Calculated properties

BiCdS2Br [C2/m]
functional: r²SCAN
unit cell volume: 508.6 Å³
number of atoms in the cell: 20

Ag2TeSeS [Cm]
functional: r²SCAN
unit cell volume: 508.0 Å³
number of formula units Z: 4

Na2Sb2HTe2O12F [Imm2]
functional: HSEsol
unit cell volume (40 atoms): 514.0 Å³
volume per atom: 12.85 Å³

V2BO4 [F-43m]
functional: GGA-PBE
unit cell volume (56 atoms): 464.8 Å³

Pb3SnTi2O9 [P4mm]
functional: mBEEF
unit cell volume: 213.6 Å³
number of formula units Z: 1

tantalum niobium phosphide TaNbP2 [P-6]
functional: GGA-PBE
unit cell volume: 217.5 Å³
number of formula units Z: 3
volume per atom: 18.12 Å³

In5PAs4 [Imm2]
functional: r²SCAN
unit cell volume: 558.4 Å³
number of formula units Z: 2

aurous cyanide [R3m]
functional: HSE06+D3
unit cell volume (hexagonal axes, Z = 3): 186.7 Å³

RaBa2Th3O9 [P-3m1]
functional: HSE
unit cell volume: 286.9 Å³
number of formula units Z: 1
volume per atom: 19.13 Å³

Hg3SiTe2F6 [P-3m1]
functional: r²SCAN+D4
unit cell volume: 234.0 Å³
number of formula units Z: 1

Sc10Ti13N27 [C2/m]
functional: r²SCAN
unit cell volume: 1104 Å³
number of formula units Z: 2

indium gallium nitride InGaN2 [P3m1]
functional: PET-OMat-S (machine-learned potential)
unit cell volume: 55.62 Å³
number of atoms in the cell: 4

Sc-Hf-Co compound Sc2HfCo2 [C2/c]
functional: r²SCAN
unit cell volume (20 atoms): 350.2 Å³

AgBi2PSe2 [I-4m2]
functional: r²SCAN
unit cell volume: 390.6 Å³
number of atoms in the cell: 12

MnSbO2Cl [P2_1/c]
functional: r²SCAN
unit cell volume: 348.0 Å³
number of atoms in the cell: 20

copper(II) oxide [P4_2/mmc]
functional: GGA-PBEsol
unit cell volume: 42.83 Å³
number of atoms in the cell: 4

Hg3Se2Te [Pmm2]
functional: PET-OMat-S (machine-learned potential)
unit cell volume: 393.6 Å³
number of formula units Z: 2
volume per atom: 32.80 Å³

Mg2GeSiO6 [Cc]
functional: GGA-PBE
unit cell volume: 469.3 Å³
number of atoms in the cell: 40

calcium indium sulfide [I422]
functional: PET-MAD-S 1.6+D3(BJ) (machine-learned potential)
unit cell volume (Z = 2): 336.4 Å³

Hf2Nb3Si4 [P41212]
functional: r²SCAN
unit cell volume: 590.4 Å³
number of formula units Z: 4

Li2Na2Cs4TeSe3 [Fmm2]
functional: GGA-PBEsol
unit cell volume: 1541 Å³
number of formula units Z: 4

Fe-Co compound Fe4Co3 [R3m]
functional: r²SCAN
unit cell volume (hexagonal axes): 239.0 Å³
number of atoms in the cell: 21
volume per atom: 11.38 Å³

In5NAs4 [Imm2]
functional: GGA-PBEsol
unit cell volume: 501.4 Å³
number of atoms in the cell: 20
volume per atom: 25.07 Å³

indium aluminum nitride In3AlN4 [C2/m]
functional: GFN1-xTB (tight binding)
unit cell volume (32 atoms): 426.0 Å³

FeNb2O6 [Pbcn]
functional: r²SCAN+U
unit cell volume: 415.8 Å³
number of formula units Z: 4

La-Pt compound La3Pt2 [R-3]
functional: GGA-PBEsol
unit cell volume (hexagonal axes, Z = 9): 1202 Å³
volume per atom: 26.70 Å³

ZnSn3 [P63/mmc]
functional: SevenNet-l3i5 (machine-learned potential)
unit cell volume (Z = 2): 203.8 Å³

W5Si3-type pentavanadium trisilicide
functional: r²SCAN
unit cell volume: 416.0 Å³
number of formula units Z: 4
volume per atom: 13.00 Å³

GeSi5C6 [C222]
functional: PET-OMAD-S (machine-learned potential)
unit cell volume: 254.1 Å³
number of atoms in the cell: 24

cubic rhenium trioxide [Pm-3m]
functional: r²SCAN
unit cell volume: 53.36 Å³
number of formula units Z: 1

barium niobium sulfide BaNbS3 [P6_3/mmc]
functional: GGA-PBEsol
unit cell volume (10 atoms): 223.6 Å³
volume per atom: 22.36 Å³

Ta-Rh-Zn compound TaRh2Zn [Fm-3m]
functional: PET-OMAD-S (machine-learned potential)
unit cell volume: 229.8 Å³
number of formula units Z: 4